First-principles data

Formula  Symmetry  Method  Result
O3-CrKS$_2$  -  r²SCAN  hole effective mass m$_h$* in the (001) plane 2.1 m_e; c-axis hole effective mass 4.8 m_e
Sr2AgO2F  R-3m  r²SCAN  hole effective mass m$_h$* in the (001) plane 5.1 m_e
hexagonal Co$_2$SrBaO$_6$  P$\bar{6}$m2  r²SCAN+U  hole effective mass m$_h$* in the (001) plane 2.4 m_e; c-axis hole effective mass 4.2 m_e
monoclinic AmK$_4$O$_4$  C2/m  r²SCAN  hole mass along the b-axis 0.42 m_e; effective hole mass along a direction 3° from the a axis 29 m_e
orthorhombic SnAlAgS$_4$  Imma  r²SCAN  c-axis hole effective mass 0.68 m_e; hole mass along the a-axis 0.75 m_e; hole mass along the b-axis 1.1 m_e
monoclinic CeLiI$_3$  P2$_1$/m  r²SCAN+U  effective hole mass along a direction 7° from the a axis 2.0 m_e; hole mass along the b-axis 2.5 m_e; hole mass 7° off the ab-plane normal 8.4 m_e
Cs2NaInP2  Ibam  r²SCAN+rVV10  hole mass along the a-axis 0.56 m_e; c-axis hole effective mass 2.0 m_e; hole mass along the b-axis 3.7 m_e
Nd2OsO5  I4/m  r²SCAN  hole effective mass m$_h$* in the (001) plane 5.3 m_e; c-axis hole effective mass 5.4 m_e
tetragonal Cs$_2$TeI$_2$Br$_4$  I4/mmm  r²SCAN+rVV10  hole effective mass m$_h$* in the (001) plane 1.6 m_e; c-axis hole effective mass 0.60 m_e
triclinic V$_4$LiOF$_{11}$  P1  r²SCAN+U  effective hole mass along a direction 19° from the a axis 3.8 m_e; hole mass m$_h$ at 20° off the b-axis 4.9 m_e
monoclinic Os$_2$RbCsO$_8$  C2/m  r²SCAN+rVV10  hole mass along the a-axis 6.5 m_e; hole mass along the b-axis 9.1 m_e
triclinic MoCsH$_2$Cl$_8$  P$\bar{1}$  r²SCAN+U+rVV10  m* of holes at 7° from the c-axis 4.8 m_e; m$_h$* (8° from a*) 18 m_e; m$_h$* (16° from b*) 32 m_e
monoclinic As$_2$S$_3$O$_{12}$  P2$_1$/c  r²SCAN+rVV10  hole mass along the b-axis 3.2 m_e; effective hole mass along a direction 18° from the a axis 12 m_e; hole mass 18° off the ab-plane normal 13 m_e
Cr5O2(PO4)2  P-1  r²SCAN+U  effective mass of holes in a direction inclined at 2° to [1$\bar{1}$1] 16 m_e; m$_h$* (25° from a*) 39 m_e
orthorhombic TiCu$_2$BaS$_4$  I222  r²SCAN  c-axis hole effective mass 0.41 m_e; hole mass along the b-axis 0.57 m_e; hole mass along the a-axis 1.6 m_e
Sr3PbBr8  C222  r²SCAN+rVV10  c-axis hole effective mass 1.2 m_e; hole mass along the a-axis 2.1 m_e; hole mass along the b-axis 32 m_e